With r2SCAN+SOC, we obtain for free carriers (electrons) in PuBr3-type dysprosium trichloride a Seebeck coefficient at 300 K (doping 1e+18 per cm³) of -514 μV/K, a Seebeck coefficient at 300 K (doping 1e+19 per cm³) of -318 μV/K, a Seebeck coefficient at 300 K (doping 1e+20 per cm³) of -139 μV/K and a Seebeck coefficient at 300 K (doping 1e+21 per cm³) of -37 μV/K.
With HSE06+SOC, we obtain for free carriers (electrons) in C6H8Cl2N2O2Zn (space group Pc) (remark: The electrons are so heavy that they may hop rather than move in bands, which the calculation assumes) a Seebeck coefficient at 300 K (doping 1e+18 per cm³) of -712 μV/K, a Seebeck coefficient at 300 K (doping 1e+19 per cm³) of -513 μV/K, a Seebeck coefficient at 300 K (doping 1e+20 per cm³) of -315 μV/K and a Seebeck coefficient at 300 K (doping 1e+21 per cm³) of -117 μV/K.
Calculations on electrons in alpha-RbN3 (space group I4/mcm) with HSE06+SOC yield a Seebeck coefficient at 300 K (doping 1e+18 per cm³) of -520 μV/K, a Seebeck coefficient at 300 K (doping 1e+19 per cm³) of -324 μV/K, a Seebeck coefficient at 300 K (doping 1e+20 per cm³) of -145 μV/K and a Seebeck coefficient at 300 K (doping 1e+21 per cm³) of -62 μV/K.
Calculations on p-type transport in Mg6PdO8 (space group Fm-3m) with r2SCAN+SOC (remark: The holes are so heavy that they may hop rather than move in bands, which the calculation assumes) yield a Seebeck coefficient at 300 K (doping 1e+18 per cm³) of 783 μV/K, a Seebeck coefficient at 300 K (doping 1e+19 per cm³) of 585 μV/K, a Seebeck coefficient at 300 K (doping 1e+20 per cm³) of 386 μV/K and a Seebeck coefficient at 300 K (doping 1e+21 per cm³) of 188 μV/K.
Calculations on free carriers (electrons) in aluminum orthoniobate (AlNbO4) (space group C2/m) with HSE06+SOC yield a Seebeck coefficient at 300 K (doping 1e+18 per cm³) of -590 μV/K, a Seebeck coefficient at 300 K (doping 1e+19 per cm³) of -393 μV/K, a Seebeck coefficient at 300 K (doping 1e+20 per cm³) of -208 μV/K and a Seebeck coefficient at 300 K (doping 1e+21 per cm³) of -85 μV/K.
Calculations on p-type transport in BaTiTeO6 (space group P312) with r2SCAN+SOC yield a Seebeck coefficient at 300 K (doping 1e+18 per cm³) of 694 μV/K, a Seebeck coefficient at 300 K (doping 1e+19 per cm³) of 496 μV/K, a Seebeck coefficient at 300 K (doping 1e+20 per cm³) of 306 μV/K and a Seebeck coefficient at 300 K (doping 1e+21 per cm³) of 144 μV/K.
With r2SCAN+SOC, we obtain for p-type transport in hexagonal lanthanum oxysulphide (space group P-3m1) a Seebeck coefficient at 300 K (doping 1e+18 per cm³) of 598 μV/K, a Seebeck coefficient at 300 K (doping 1e+19 per cm³) of 402 μV/K, a Seebeck coefficient at 300 K (doping 1e+20 per cm³) of 220 μV/K and a Seebeck coefficient at 300 K (doping 1e+21 per cm³) of 86 μV/K.
Calculations on free carriers (electrons) in Nb3B2 (space group P4/mbm) with r2SCAN+SOC (remark: The undoped crystal's own electrons and holes change the coefficient by 10 μV/K or more up to 10²¹ per cm³ at 300 K, up to 10²¹ at 600 K and up to 10²¹ at 900 K, and the second set's often at heavier doping and lower temperature too. Those values, of which some even have their sign reversed, hang on the overlap, and on giving electrons and holes the same relaxation time. r2SCAN can close a real gap) yield a Seebeck coefficient at 300 K (doping 1e+18 per cm³) of 5 μV/K, a Seebeck coefficient at 300 K (doping 1e+19 per cm³) of 5 μV/K, a Seebeck coefficient at 300 K (doping 1e+20 per cm³) of 5 μV/K and a Seebeck coefficient at 300 K (doping 1e+21 per cm³) of 6 μV/K.
Calculations on p-type transport in chalcopyrite beryllium silicon nitride with r2SCAN+SOC yield a Seebeck coefficient at 300 K (doping 1e+18 per cm³) of 713 μV/K, a Seebeck coefficient at 300 K (doping 1e+19 per cm³) of 515 μV/K, a Seebeck coefficient at 300 K (doping 1e+20 per cm³) of 318 μV/K and a Seebeck coefficient at 300 K (doping 1e+21 per cm³) of 135 μV/K.
With HSE06+SOC, we obtain for free carriers (electrons) in Bi4MgO8 (space group P-1) a Seebeck coefficient at 300 K (doping 1e+18 per cm³) of -536 μV/K, a Seebeck coefficient at 300 K (doping 1e+19 per cm³) of -338 μV/K, a Seebeck coefficient at 300 K (doping 1e+20 per cm³) of -148 μV/K and a Seebeck coefficient at 300 K (doping 1e+21 per cm³) of -38 μV/K.
With HSE06+SOC, we obtain for electrons in NaNbO2 (space group P63/mmc) a Seebeck coefficient at 300 K (doping 1e+18 per cm³) of -684 μV/K, a Seebeck coefficient at 300 K (doping 1e+19 per cm³) of -486 μV/K, a Seebeck coefficient at 300 K (doping 1e+20 per cm³) of -291 μV/K and a Seebeck coefficient at 300 K (doping 1e+21 per cm³) of -126 μV/K.
Calculations on free carriers (electrons) in half-Heusler lithium zinc arsenide with r2SCAN+SOC yield a Seebeck coefficient at 300 K (doping 1e+18 per cm³) of -196 μV/K, a Seebeck coefficient at 300 K (doping 1e+19 per cm³) of -81 μV/K and a Seebeck coefficient at 300 K (doping 1e+20 per cm³) of -75 μV/K.